## Fr₃NbF₇ (#8)
r²SCAN results
formation energy relative to the convex hull: 30 meV per atom
mass density: 5.72 g/cc
ΔEf with SOC: -3.123 eV/atom

## Cd3UO6 (R-3)
r²SCAN results
formation energy relative to the convex hull: 17 meV per atom
cohesive energy of the solid: 4.65 eV/atom
mass density: 7.68 g/cc
ΔEf with SOC: -2.105 eV/atom

## double perovskite Sr₂GdRuO₆
r²SCAN results
formation energy relative to the convex hull: 0.0 meV per atom
cohesive energy of the solid: 5.78 eV/atom
mass density: 6.32 g/cc

## CsCeThTe₆ (#38)
r²SCAN+rVV10 results
formation energy relative to the convex hull: 20 meV per atom
cohesive energy of the solid: 4.22 eV/atom
mass density: 6.17 g/cc
ΔEf with SOC: -1.274 eV/atom

## K₃PdHS₂O₆Cl₂ (#36)
r²SCAN results
formation energy relative to the convex hull: 62 meV per atom
cohesive energy of the solid: 3.91 eV/atom
mass density: 2.74 g/cc
lab value: density 2.757 g/cm³ (orthorhombic, single crystal, X-ray density)

## C₅H₄N₆O₄ (#29)
r²SCAN+rVV10 results
formation energy relative to the convex hull: 594 meV per atom
cohesive energy of the solid: 4.64 eV/atom
mass density: 1.75 g/cc

## C5H8O7P2S2 (C2/c)
r²SCAN+rVV10 results
formation energy relative to the convex hull: 113 meV per atom
cohesive energy of the solid: 4.66 eV/atom
mass density: 2.04 g/cc

## ZnHPO4·H2O (P-1)
r²SCAN+rVV10 results
formation energy relative to the convex hull: 0.0 meV per atom
cohesive energy of the solid: 4.37 eV/atom
mass density: 3.18 g/cc

## Ca₆Sn₂O (#225)
r²SCAN results
formation energy relative to the convex hull: 30 meV per atom
cohesive energy of the solid: 3.66 eV/atom
mass density: 3.45 g/cc
ΔEf with SOC: -1.230 eV/atom

## C16H18O2 (Fdd2)
r²SCAN+rVV10 results
formation energy relative to the convex hull: 162 meV per atom
cohesive energy of the solid: 4.89 eV/atom
mass density: 1.26 g/cc

## caesium praseodymium sulfate (#52)
r²SCAN results
remark: 4f levels left out
formation energy relative to the convex hull: 0.0 meV per atom
mass density: 4.13 g/cc
lab value: density 4.2 g/cm³ (orthorhombic, single crystal, directly measured density)

## BaMoF₅ (#19)
r²SCAN+U results
formation energy relative to the convex hull: 0.0 meV per atom
mass density: 5.25 g/cc

## La₄Bi₂O₉ (#1)
r²SCAN results
formation energy relative to the convex hull: 96 meV per atom
cohesive energy of the solid: 5.88 eV/atom
mass density: 6.22 g/cc
ΔEf with SOC: -2.769 eV/atom

## C15H9F5N2O2 (P-1)
r²SCAN+rVV10 results
formation energy relative to the convex hull: 313 meV per atom
cohesive energy of the solid: 5.18 eV/atom
mass density: 1.79 g/cc

## GaH₂P₃O₁₀ (#14)
r²SCAN results
formation energy relative to the convex hull: 0.0 meV per atom
cohesive energy of the solid: 4.96 eV/atom
mass density: 2.97 g/cc

## C₁₀H₁₆BrN₂O₂S₄Sb (#2)
r²SCAN+rVV10 results
formation energy relative to the convex hull: 204 meV per atom
cohesive energy of the solid: 4.26 eV/atom
mass density: 2.09 g/cc
ΔEf with SOC: -0.193 eV/atom

## Tl₂Ti(IO₃)₆ (#148)
r²SCAN results
formation energy relative to the convex hull: 0.0 meV per atom
cohesive energy of the solid: 3.23 eV/atom
mass density: 5.76 g/cc
ΔEf with SOC: -0.704 eV/atom

## C₁₂H₁₃NO₃S (#4)
r²SCAN+rVV10 results
formation energy relative to the convex hull: 178 meV per atom
cohesive energy of the solid: 4.89 eV/atom
mass density: 1.42 g/cc

## Rb₃Eu(PO₄)₂ (#164)
r²SCAN results
formation energy relative to the convex hull: 0.0 meV per atom
cohesive energy of the solid: 5.08 eV/atom
mass density: 4.27 g/cc

## MgV₂O₂F₆ (#1)
r²SCAN+U results
formation energy relative to the convex hull: 102 meV per atom
mass density: 2.81 g/cc

## Ge(SeO₃)₂ (#205)
r²SCAN results
formation energy relative to the convex hull: 5 meV per atom
cohesive energy of the solid: 4.00 eV/atom
mass density: 4.57 g/cc
lab value: density 4.64 g/cm³ (β, cubic, single crystal, X-ray density from lattice parameters)

## BaY3F11 (P-1)
r²SCAN results
formation energy relative to the convex hull: 48 meV per atom
cohesive energy of the solid: 6.00 eV/atom
mass density: 5.02 g/cc

## Rb₂HI (#166)
r²SCAN+rVV10 results
formation energy relative to the convex hull: 45 meV per atom
cohesive energy of the solid: 2.31 eV/atom
mass density: 3.33 g/cc
ΔEf with SOC: -0.943 eV/atom

## Ba₂TiSe₄ (#11)
r²SCAN+rVV10 results
formation energy relative to the convex hull: 0.0 meV per atom
cohesive energy of the solid: 4.85 eV/atom
mass density: 4.89 g/cc

## TmYO₂(OH)₂ (#6)
r²SCAN results
remark: 4f levels left out
formation energy relative to the convex hull: 2 meV per atom
mass density: 6.28 g/cc

## AgGa₂AsSe₂ (#119)
r²SCAN+rVV10 results
formation energy relative to the convex hull: 24 meV per atom
cohesive energy of the solid: 3.42 eV/atom
mass density: 5.57 g/cc

## K₂PbHgI₆ (#1)
r²SCAN+rVV10 results
formation energy relative to the convex hull: 56 meV per atom
cohesive energy of the solid: 2.39 eV/atom
mass density: 4.72 g/cc
ΔEf with SOC: -0.916 eV/atom

## Sr₆AuSn₂ (#14)
r²SCAN results
formation energy relative to the convex hull: 106 meV per atom
cohesive energy of the solid: 2.89 eV/atom
mass density: 4.35 g/cc
ΔEf with SOC: -0.593 eV/atom

## defect chalcopyrite zinc aluminum telluride
r²SCAN+rVV10 results
formation energy relative to the convex hull: 0.0 meV per atom
cohesive energy of the solid: 3.29 eV/atom
mass density: 4.91 g/cc
ΔEf with SOC: -0.542 eV/atom
lab value: density 4.95 g/cm³ (defect chalcopyrite (uncertain))

## stannite Cu₂CoSiS₄
r²SCAN results
formation energy relative to the convex hull: 0.0 meV per atom
cohesive energy of the solid: 4.19 eV/atom
mass density: 4.04 g/cc
lab value: density 3.96 g/cm³ (tetragonal, calculated from X-ray cell)

## delafossite copper tantalum nitride
r²SCAN results
formation energy relative to the convex hull: 149 meV per atom
cohesive energy of the solid: 6.06 eV/atom
mass density: 9.15 g/cc
ΔEf with SOC: -0.698 eV/atom

## SbPoBr (P3m1)
r²SCAN+rVV10 results
formation energy relative to the convex hull: 0.0 meV per atom
cohesive energy of the solid: 2.60 eV/atom
mass density: 6.74 g/cc
ΔEf with SOC: -0.315 eV/atom